{"formula": "C8H4MnO4", "sg": "P2/c", "xc": "r2SCAN+rVV10", "highest lattice vibrational frequency [cm⁻¹]": 3204, "average phonon frequency [cm⁻¹]": 938, "Θ_D from the first moment of the phonon DOS [K]": 1800, "max. phononic bandgap width [cm⁻¹]": 1514, "zero-point energy [meV/atom]": 174.5, "mass-specific isochoric heat capacity at 298 K [J g⁻¹ K⁻¹]": 0.849}
{"formula": "In(SeO3)F", "sg": "P-1", "xc": "DFT-r2SCAN", "highest lattice vibrational frequency [cm⁻¹]": 908, "highest long-wavelength LO phonon frequency ω_LO [cm⁻¹]": 907, "average phonon frequency [cm⁻¹]": 333, "Θ_D from the first moment of the phonon DOS [K]": 638, "max. phononic bandgap width [cm⁻¹]": 40, "zero-point energy [meV/atom]": 61.9}
{"formula": "C2H5CdN3O5S", "sg": "P-1", "xc": "r2SCAN+rVV10", "highest lattice vibrational frequency [cm⁻¹]": 3506, "highest long-wavelength LO phonon frequency ω_LO [cm⁻¹]": 3506, "average phonon frequency [cm⁻¹]": 916, "Θ_D from the first moment of the phonon DOS [K]": 1757, "max. phononic bandgap width [cm⁻¹]": 1234, "zero-point energy [meV/atom]": 170.3}
{"formula": "thallium cadmium tin sulfide (Tl2CdSnS4)", "sg": "I-42m", "xc": "r2SCAN+rVV10", "highest lattice vibrational frequency [cm⁻¹]": 366, "highest long-wavelength LO phonon frequency ω_LO [cm⁻¹]": 366, "average phonon frequency [cm⁻¹]": 146, "Θ_D from the first moment of the phonon DOS [K]": 281, "max. phononic bandgap width [cm⁻¹]": 44, "zero-point energy [meV/atom]": 27.2}
{"formula": "olivine-type Mn2SiS4", "xc": "DFT-r2SCAN", "highest lattice vibrational frequency [cm⁻¹]": 574, "highest long-wavelength LO phonon frequency ω_LO [cm⁻¹]": 574, "average phonon frequency [cm⁻¹]": 236, "Θ_D from the first moment of the phonon DOS [K]": 453, "max. phononic bandgap width [cm⁻¹]": 76, "zero-point energy [meV/atom]": 43.9}
{"formula": "CuIn2AsS2", "sg": "I-4m2", "xc": "DFT-r2SCAN", "remark": "may be too low, without LO-TO splitting", "highest lattice vibrational frequency [cm⁻¹]": 321}
{"formula": "Zr-Rh compound Zr3Rh4", "sg": "R-3", "xc": "DFT-r2SCAN", "highest lattice vibrational frequency [cm⁻¹]": 225, "average phonon frequency [cm⁻¹]": 139, "Θ_D from the first moment of the phonon DOS [K]": 267, "max. phononic bandgap width [cm⁻¹]": 0, "zero-point energy [meV/atom]": 25.9, "mass-specific isochoric heat capacity at 298 K [J g⁻¹ K⁻¹]": 0.244}
{"formula": "MnTi2GeO6", "sg": "R3", "xc": "r2SCAN+U", "highest lattice vibrational frequency [cm⁻¹]": 712, "highest long-wavelength LO phonon frequency ω_LO [cm⁻¹]": 709, "average phonon frequency [cm⁻¹]": 331, "Θ_D from the first moment of the phonon DOS [K]": 636, "zero-point energy [meV/atom]": 61.6}
{"formula": "strontium indium tungsten oxide (Sr2InWO6)", "sg": "P21/c", "xc": "r2SCAN+U", "highest lattice vibrational frequency [cm⁻¹]": 804, "average phonon frequency [cm⁻¹]": 302, "Θ_D from the first moment of the phonon DOS [K]": 580, "max. phononic bandgap width [cm⁻¹]": 61, "zero-point energy [meV/atom]": 56.3, "mass-specific isochoric heat capacity at 298 K [J g⁻¹ K⁻¹]": 0.357}
{"formula": "La2MnCuAs2O2", "sg": "P-4m2", "xc": "DFT-r2SCAN", "highest lattice vibrational frequency [cm⁻¹]": 514, "average phonon frequency [cm⁻¹]": 196, "Θ_D from the first moment of the phonon DOS [K]": 377, "max. phononic bandgap width [cm⁻¹]": 20, "zero-point energy [meV/atom]": 36.5, "mass-specific isochoric heat capacity at 298 K [J g⁻¹ K⁻¹]": 0.314}
{"formula": "LaAs2P3", "sg": "P21/m", "xc": "DFT-r2SCAN", "remark": "may be too low, without LO-TO splitting", "highest lattice vibrational frequency [cm⁻¹]": 469}
{"formula": "CaMn2P2", "sg": "I4/mmm", "xc": "DFT-r2SCAN", "remark": "has imaginary modes; may be too low, without LO-TO splitting", "highest lattice vibrational frequency [cm⁻¹]": 350}